Simulation summary

Within r2SCAN+rVV10, Ga₄SbP₃ (space group I4̄2m) is found to have a volume of the conventional unit cell (16 atoms) of 350.9 Å³ and a volume per atom of 21.93 Å³. Re₆OsPd (space group P6̄m2) was studied in r2SCAN meta-GGA, where its unit cell volume equals 116.2 Å³ and its number of formula units Z equals 1. HfTaVO₆ (space group P312) was studied in DFT (PBE), where its unit cell volume equals 104.8 Å³ and its number of formula units Z equals 1. Within PBE0, rubidium hexafluorobismuthate (RbBiF₆) (space group P4₂/m) is found to have a cell volume (16 atoms) of 323.7 Å³. Within EAM (force field), Pd2Cu5 (space group C2/c) is found to have a volume of the unit cell of 360.9 Å³ and a number of atoms in the cell of 28. Sr₂LaVO₃N₂ (space group P2₁/c) was studied in r2SCAN meta-GGA, where its volume of the conventional unit cell (36 atoms) equals 541.1 Å³ and its volume per atom equals 15.03 Å³. Within r2SCAN meta-GGA, NaInSTe (space group Cc) is found to have a volume of the unit cell (16 atoms) of 509.4 Å³. Within r2SCAN+rVV10, ScPaTe₄ (space group P2/m) is found to have a cell volume (Z = 1) of 205.4 Å³.